Computed values

Within r²SCAN, Nd2O2(O2) (C2/m) is found to have a vibrational entropy (50 K) of 8.4 J/(mol K), a vibrational entropy (100 K) of 33.0 J/(mol K), a vibrational entropy (200 K) of 87.0 J/(mol K), a vibrational entropy (298 K) of 132.0 J/(mol K), a vibrational entropy (600 K) of 224.4 J/(mol K) and a vibrational entropy (1000 K) of 298.2 J/(mol K).
GaGeO3 (P-31m) was studied in r²SCAN, where its vibrational entropy (50 K) equals 3.5 J/(mol K), its vibrational entropy (100 K) equals 17.0 J/(mol K), its vibrational entropy (200 K) equals 52.0 J/(mol K), its vibrational entropy (298 K) equals 84.0 J/(mol K), its vibrational entropy (600 K) equals 157.0 J/(mol K) and its vibrational entropy (1000 K) equals 217.0 J/(mol K).
CaY2Si2S8 (Cc) was studied in r²SCAN, where its vibrational entropy (50 K) equals 36 J/(mol K), its vibrational entropy (100 K) equals 117 J/(mol K), its vibrational entropy (200 K) equals 260 J/(mol K), its vibrational entropy (298 K) equals 365 J/(mol K), its vibrational entropy (600 K) equals 575 J/(mol K) and its vibrational entropy (1000 K) equals 737 J/(mol K).
Within r²SCAN, Ba(BrO3)2 (C2/c) is found to have a vibrational entropy (50 K) of 31.5 J/(mol K), a vibrational entropy (100 K) of 86.4 J/(mol K), a vibrational entropy (200 K) of 172.8 J/(mol K), a vibrational entropy (298 K) of 237.6 J/(mol K), a vibrational entropy (600 K) of 371.7 J/(mol K) and a vibrational entropy (1000 K) of 480.6 J/(mol K). When Ba(BrO3)2 (phase not stated) is measured, the standard entropy is 59 cal/(mol K) (298 K).
Within r²SCAN, BaTiTeO6 (P312) is found to have a vibrational entropy (50 K) of 18.9 J/(mol K), a vibrational entropy (100 K) of 54.0 J/(mol K), a vibrational entropy (200 K) of 123.3 J/(mol K), a vibrational entropy (298 K) of 183.6 J/(mol K), a vibrational entropy (600 K) of 315.9 J/(mol K) and a vibrational entropy (1000 K) of 424.8 J/(mol K).
Within r2SCAN+rVV10, Tl2SiSe3 (P-1) is found to have a vibrational entropy (50 K) of 75.6 J/(mol K), a vibrational entropy (100 K) of 143.4 J/(mol K), a vibrational entropy (200 K) of 228.0 J/(mol K), a vibrational entropy (298 K) of 282.6 J/(mol K), a vibrational entropy (600 K) of 383.4 J/(mol K) and a vibrational entropy (1000 K) of 459.0 J/(mol K).
ordered TiGe0.25Si0.75 (P21/m) was studied in r²SCAN, where its vibrational entropy (50 K) equals 1.4 J/(mol K), its vibrational entropy (100 K) equals 8.4 J/(mol K), its vibrational entropy (200 K) equals 27.4 J/(mol K), its vibrational entropy (298 K) equals 43.2 J/(mol K), its vibrational entropy (600 K) equals 75.2 J/(mol K) and its vibrational entropy (1000 K) equals 100.2 J/(mol K).
Within r²SCAN, SrCuCrS3 (Cmcm) is found to have a vibrational entropy (50 K) of 15.6 J/(mol K), a vibrational entropy (100 K) of 55.8 J/(mol K), a vibrational entropy (200 K) of 129.6 J/(mol K), a vibrational entropy (298 K) of 182.4 J/(mol K), a vibrational entropy (600 K) of 282.6 J/(mol K) and a vibrational entropy (1000 K) of 358.2 J/(mol K).
Within r2SCAN+rVV10, Ga2Te2S (Cc) is found to have a vibrational entropy (50 K) of 30.0 J/(mol K), a vibrational entropy (100 K) of 76.0 J/(mol K), a vibrational entropy (200 K) of 144.0 J/(mol K), a vibrational entropy (298 K) of 189.5 J/(mol K), a vibrational entropy (600 K) of 273.5 J/(mol K) and a vibrational entropy (1000 K) of 336.5 J/(mol K).
NaLi2Ba3H9 (P-3m1) was studied in r²SCAN, where its vibrational entropy (50 K) equals 30 J/(mol K), its vibrational entropy (100 K) equals 78 J/(mol K), its vibrational entropy (200 K) equals 165 J/(mol K), its vibrational entropy (298 K) equals 243 J/(mol K), its vibrational entropy (600 K) equals 434 J/(mol K) and its vibrational entropy (1000 K) equals 604 J/(mol K).
alpha-BaCaAlF7 was studied in r²SCAN, where its vibrational entropy (50 K) equals 19 J/(mol K), its vibrational entropy (100 K) equals 65 J/(mol K), its vibrational entropy (200 K) equals 160 J/(mol K), its vibrational entropy (298 K) equals 236 J/(mol K), its vibrational entropy (600 K) equals 393 J/(mol K) and its vibrational entropy (1000 K) equals 517 J/(mol K).
Within r²SCAN, Ca3Ta2O8 (C2/c) is found to have a vibrational entropy (50 K) of 21 J/(mol K), a vibrational entropy (100 K) of 70 J/(mol K), a vibrational entropy (200 K) of 177 J/(mol K), a vibrational entropy (298 K) of 266 J/(mol K), a vibrational entropy (600 K) of 463 J/(mol K) and a vibrational entropy (1000 K) of 620 J/(mol K).
Within r2SCAN+rVV10, Hf(SO4)2·4H2O (Fddd) is found to have a vibrational entropy (50 K) of 23 J/(mol K), a vibrational entropy (100 K) of 78 J/(mol K), a vibrational entropy (200 K) of 193 J/(mol K), a vibrational entropy (298 K) of 297 J/(mol K), a vibrational entropy (600 K) of 550 J/(mol K) and a vibrational entropy (1000 K) of 780 J/(mol K).
Tl3NbSe4 (I-43m) was studied in r2SCAN+rVV10, where its vibrational entropy (50 K) equals 121.6 J/(mol K), its vibrational entropy (100 K) equals 221.6 J/(mol K), its vibrational entropy (200 K) equals 343.2 J/(mol K), its vibrational entropy (298 K) equals 419.2 J/(mol K), its vibrational entropy (600 K) equals 556.0 J/(mol K) and its vibrational entropy (1000 K) equals 657.6 J/(mol K).
Within r²SCAN, Ba3ZnO4 (R-3c) is found to have a vibrational entropy (50 K) of 30.4 J/(mol K), a vibrational entropy (100 K) of 91.2 J/(mol K), a vibrational entropy (200 K) of 188.0 J/(mol K), a vibrational entropy (298 K) of 256.0 J/(mol K), a vibrational entropy (600 K) of 387.2 J/(mol K) and a vibrational entropy (1000 K) of 487.2 J/(mol K).
Within r2SCAN+U, TiNb3O6 (R-3) is found to have a vibrational entropy (50 K) of 5 J/(mol K), a vibrational entropy (100 K) of 30 J/(mol K), a vibrational entropy (200 K) of 101 J/(mol K), a vibrational entropy (298 K) of 169 J/(mol K), a vibrational entropy (600 K) of 319 J/(mol K) and a vibrational entropy (1000 K) of 440 J/(mol K).
Within r2SCAN+rVV10, Cs2LiLuCl6 (Fm-3m) is found to have a vibrational entropy (50 K) of 68 J/(mol K), a vibrational entropy (100 K) of 169 J/(mol K), a vibrational entropy (200 K) of 313 J/(mol K), a vibrational entropy (298 K) of 406 J/(mol K), a vibrational entropy (600 K) of 576 J/(mol K) and a vibrational entropy (1000 K) of 702 J/(mol K).
Within r2SCAN+rVV10, Ba2GeS4 (Pnma) is found to have a vibrational entropy (50 K) of 42.7 J/(mol K), a vibrational entropy (100 K) of 104.3 J/(mol K), a vibrational entropy (200 K) of 196.0 J/(mol K), a vibrational entropy (298 K) of 257.6 J/(mol K), a vibrational entropy (600 K) of 374.5 J/(mol K) and a vibrational entropy (1000 K) of 462.7 J/(mol K).
Within r2SCAN+rVV10, MgSn3Se4 (R-3m) is found to have a vibrational entropy (50 K) of 61.6 J/(mol K), a vibrational entropy (100 K) of 156.8 J/(mol K), a vibrational entropy (200 K) of 281.6 J/(mol K), a vibrational entropy (298 K) of 358.4 J/(mol K), a vibrational entropy (600 K) of 496.0 J/(mol K) and a vibrational entropy (1000 K) of 597.6 J/(mol K).
HfB12 (Fm-3m) was studied in r²SCAN, where its vibrational entropy (50 K) equals 9 J/(mol K), its vibrational entropy (100 K) equals 29 J/(mol K), its vibrational entropy (200 K) equals 77 J/(mol K), its vibrational entropy (298 K) equals 130 J/(mol K), its vibrational entropy (600 K) equals 281 J/(mol K) and its vibrational entropy (1000 K) equals 425 J/(mol K).
Within r²SCAN, CsZn4(BO3)3 (P2/c) is found to have a vibrational entropy (50 K) of 37 J/(mol K), a vibrational entropy (100 K) of 112 J/(mol K), a vibrational entropy (200 K) of 243 J/(mol K), a vibrational entropy (298 K) of 347 J/(mol K), a vibrational entropy (600 K) of 576 J/(mol K) and a vibrational entropy (1000 K) of 774 J/(mol K).
Within r2SCAN+U, ordered Cd0.5Zn0.5CoF4 (Cmmm) is found to have a vibrational entropy (50 K) of 13.2 J/(mol K), a vibrational entropy (100 K) of 44.4 J/(mol K), a vibrational entropy (200 K) of 107.4 J/(mol K), a vibrational entropy (298 K) of 156.0 J/(mol K), a vibrational entropy (600 K) of 252.6 J/(mol K) and a vibrational entropy (1000 K) of 327.0 J/(mol K).
Ni7PdSi8 (P-1) was studied in r²SCAN, where its vibrational entropy (50 K) equals 16 J/(mol K), its vibrational entropy (100 K) equals 83 J/(mol K), its vibrational entropy (200 K) equals 246 J/(mol K), its vibrational entropy (298 K) equals 378 J/(mol K), its vibrational entropy (600 K) equals 637 J/(mol K) and its vibrational entropy (1000 K) equals 837 J/(mol K).
K3Cu(CN)4 (R3c) was studied in r²SCAN, where its vibrational entropy (50 K) equals 48 J/(mol K), its vibrational entropy (100 K) equals 127 J/(mol K), its vibrational entropy (200 K) equals 256 J/(mol K), its vibrational entropy (298 K) equals 347 J/(mol K), its vibrational entropy (600 K) equals 524 J/(mol K) and its vibrational entropy (1000 K) equals 664 J/(mol K).